Crystal; Symmetry; System; Functional; Remark; Result
rhombohedral CuMn2IO6; R3; -; HSE06; -; calculated E_gap 0.90 eV
AgAl(SO4)2; C2/m; -; r²SCAN; has imaginary modes; "largest imaginary phonon frequency -42 cm-1; max. phonon frequency 1303 cm-1; frequency of the highest longitudinal optical (LO) mode at the Γ point 1303 cm-1"
cubic scandium oxide; -; substitutional Zr on the Sc site, Wyck. 8a, frac. coords. 0 0 0; r²SCAN with HSE06 band edges; -; emission FWHM at 300 K for hole capture in charge state 0 0.63 eV
tetragonal TiCoCu; I4mm; (001) in-plane biaxial strain of +1.6%; EAM (force field); doubtful: it relaxed to a cell whose proportions differ from the given one's by over 8%; volume 13.5 A^3/atom
cubic CsLiSeO4; F-43m; -; r²SCAN; -; "lowest zone-center optical phonon frequency (negative if imaginary) -67.68 cm-1; mean clamped-ion dielectric constant 2.322; directionally averaged long-wavelength refractive index 1.524; refractive index difference n_e − n_o 0.000"
LaY2Cu3; P4/mmm; -; r²SCAN; -; "elastic constant C11 105 GPa; elastic constant C12 47.1 GPa; elastic constant C13 49.4 GPa; elastic constant C33 110 GPa; elastic constant C44 28.0 GPa; elastic constant C66 35.3 GPa"
2H-aluminum nitride; -; Ca-Ca pair (Ca_Al–Ca_Al); HSE06; -; "pairing energy (> 0 is attractive) for p-type limit, E_F = E_v -0.11 eV; pairing energy (> 0 is attractive) for E_F = E_v + E_g/2 -0.64 eV; pairing energy (> 0 is attractive) for n-type limit, E_F = E_c -0.64 eV; pairing energy (> 0 is attractive) for neutral pair from neutral constituents 0.17 eV"
BaDy2PdO5; P4/mbm; at 300 K; r²SCAN; -; "lattice thermal conductivity 3.2 W m⁻¹ K⁻¹; lattice thermal conductivity κ_l in the absence of isotopic disorder 3.2 W m⁻¹ K⁻¹; κ_lat (grain size 100 nm) 2.6 W m⁻¹ K⁻¹; phonon thermal diffusivity D_ph 1.3 mm²/s; constant-volume heat capacity 2.51 MJ/(m³ K); C_v-weighted anharmonic phonon linewidth as % of frequency 3.1"